Calculated properties

CeAu2In (Fm-3m) by r2SCAN → absolute local spin moment on Ce including SOC 0.89 μB
GdRuIrSi2 (I-4m2) by r2SCAN → absolute local spin moment on Gd including SOC 7.05 μB
UCuRa2S5 (Cmc2_1, No. 36) by r²SCAN+rVV10 → absolute local spin moment on U including SOC 1.11 μB
LiAg2NpS4 (P2/m) by r2SCAN → absolute local spin moment on Np including SOC 2.34 μB
Mg2CoIrAs2 (Ibam) by r2SCAN → absolute local spin moment on Co including SOC 1.16 μB
GdSb2O4I (P4/mmm, No. 123) by r2SCAN → absolute local spin moment on Gd including SOC 6.86 μB
U3LaRb4Te8 (R-3m, No. 166) by r²SCAN+rVV10 → absolute local spin moment on U including SOC 2.66 μB, total spin magnetic moment with spin-orbit coupling 8.68 μB per formula unit
Np3MgK4O12 (Im-3m, No. 229) by r2SCAN → absolute local spin moment on Np including SOC 0.91 μB
TaPdBa2O6 (Fm-3m, No. 225) by r2SCAN → absolute local spin moment on Pd including SOC 0.68 μB
PdHg2F6 (P4_2/mnm, No. 136) by r2SCAN → absolute local spin moment on Pd including SOC 1.39 μB
AmCo2Sr3O8 (P1, No. 1) by r²SCAN+U → absolute local spin moment on Am including SOC 4.44 μB, total spin magnetic moment with spin-orbit coupling 8.82 μB per formula unit
CoAu2(CN)8·8H2O (P-1) by r²SCAN+rVV10 → absolute local spin moment on Co including SOC 2.60 μB, total spin magnetic moment with spin-orbit coupling 3.00 μB per formula unit
Cs3NaU2Se6 (C2/m) by r²SCAN+rVV10 → absolute local spin moment on U including SOC 1.90 μB, total spin magnetic moment with spin-orbit coupling 3.77 μB per formula unit
Al4Pt2V (R-3m, No. 166) by r2SCAN → absolute local spin moment on V including SOC 2.19 μB, total spin magnetic moment with spin-orbit coupling 2.64 μB per formula unit
Sn4Gd5 (Pnma, No. 62) by r2SCAN → absolute local spin moment on Gd including SOC 7.26 μB, total spin magnetic moment with spin-orbit coupling 37.88 μB per formula unit
Sn2ULiS5 (Cmc2_1, No. 36) by r²SCAN+rVV10 → absolute local spin moment on U including SOC 1.09 μB
GdI4 (C2/m, No. 12) by r²SCAN+rVV10 → absolute local spin moment on Gd including SOC 6.98 μB
Np2PaLi3Te6 (C2/m, No. 12) by r²SCAN+rVV10 → absolute local spin moment on Pa including SOC 1.23 μB, absolute local spin moment on Np including SOC 3.76 μB, total spin magnetic moment with spin-orbit coupling 9.66 μB per formula unit
CrFe2SnC (C2/m) by r2SCAN → absolute local spin moment on Cr including SOC 2.25 μB, absolute local spin moment on Fe including SOC 2.40 μB
Tl2Fe2USe4 (C2/m) by r2SCAN → absolute local spin moment on Fe including SOC 3.09 μB, absolute local spin moment on U including SOC 2.17 μB, total spin magnetic moment with spin-orbit coupling 4.12 μB per formula unit
PtCu2O5 (C2/c, No. 15) by r²SCAN+U → absolute local spin moment on Pt including SOC 0.24 μB
Ru2YbGe2 (I4/mmm, No. 139) by r2SCAN → absolute local spin moment on Yb including SOC 0.20 μB
K3USn2S6 (C2/m) by r²SCAN+rVV10 → absolute local spin moment on U including SOC 1.12 μB
RuFe4Hf5 (P4/mmm, No. 123) by r2SCAN → absolute local spin moment on Fe including SOC 0.98 μB
K2MnSnBr6 (R-3) by r²SCAN+U+rVV10 → absolute local spin moment on Mn including SOC 4.54 μB
SnFe4Sb12 (Im-3, No. 204) by r2SCAN → absolute local spin moment on Fe including SOC 1.74 μB
NpCu2Br6 (P2_1/c, No. 14) by r²SCAN+rVV10 → absolute local spin moment on Np including SOC 2.88 μB
FrCuPaSe3 (Cmcm) by r²SCAN+rVV10 → absolute local spin moment on Pa including SOC 0.89 μB
WBaTl2F8 (P-1, No. 2) by r²SCAN+U → absolute local spin moment on W including SOC 0.89 μB
Sn2MnTi6 (P-62m, No. 189) by r2SCAN → absolute local spin moment on Mn including SOC 1.17 μB
PuInAcO6 (P-31c, No. 163) by r2SCAN → absolute local spin moment on Pu including SOC 1.83 μB, total spin magnetic moment with spin-orbit coupling 1.78 μB per formula unit
In2PtPdTi2 (P-6m2, No. 187) by r2SCAN → absolute local spin moment on Ti including SOC 0.60 μB